Calculated properties

YIrAs (I4<sub>1</sub>md, no. 109) was studied in DFT (r2SCAN), where its free-carrier plasma frequency equals 3.40 eV, its v<sub>F</sub>,rms equals 4.62 ×10⁵ m/s, its resistivity–mean free path product (ρλ) equals 20.5 ×10⁻¹⁶ Ω m², its minimum plasma frequency equals 2.22 eV, its maximum plasma frequency equals 3.86 eV and its resistivity–mean free path product along the best axis equals 16.2 ×10⁻¹⁶ Ω m².